Computed values

crystal	space group	case	theory	work function [eV]
Au2 Mn1	I4/mmm	(2 1 1) facet	r2SCAN	4.31
Al3 Au1 Fe2	P4/mmm	(0 0 1) facet, outermost layer Au, subsurface Al	r2SCAN	4.98